Simulation summary

r2SCAN+rVV10 run on PtC4N2H16Cl6 [Immm] finished: cohesive energy per atom with spin-orbit coupling (SOC) = 3.60 eV atom⁻¹
r2SCAN meta-GGA run on CoPt2 [Pnma] finished: cohesive energy per atom with spin-orbit coupling (SOC) = 5.09 eV atom⁻¹
r2SCAN meta-GGA run on ZrNi2Pt [P4/mmm] finished: cohesive energy per atom with spin-orbit coupling (SOC) = 5.64 eV atom⁻¹
r2SCAN meta-GGA run on VIrZn2 [F-43m, no. 216] finished: cohesive energy per atom with spin-orbit coupling (SOC) = 3.78 eV atom⁻¹
r2SCAN+rVV10 run on La7OsCl12 [R-3, no. 148] finished: cohesive energy per atom with spin-orbit coupling (SOC) = 4.93 eV atom⁻¹
r2SCAN meta-GGA run on hexagonal WO3 [P63/mcm, no. 193] finished: cohesive energy per atom with spin-orbit coupling (SOC) = 6.31 eV atom⁻¹; vs experiment: WO3 (P21/c): cohesive energy = 2439.8 kJ/mol (standard enthalpy of atomisation at 298 K)
r2SCAN meta-GGA run on CaPtH6 [R-3m, no. 166] finished: cohesive energy per atom with spin-orbit coupling (SOC) = 3.12 eV atom⁻¹
r2SCAN meta-GGA run on Ca2TaN3 [Cmce, no. 64] finished: cohesive energy per atom with spin-orbit coupling (SOC) = 5.71 eV atom⁻¹
r2SCAN meta-GGA run on pyrochlore Y2Hf2O7 finished: cohesive energy per atom with spin-orbit coupling (SOC) = 7.48 eV atom⁻¹
r2SCAN meta-GGA run on MgOsO4 [Cmmm, no. 65] finished: cohesive energy per atom with spin-orbit coupling (SOC) = 5.22 eV atom⁻¹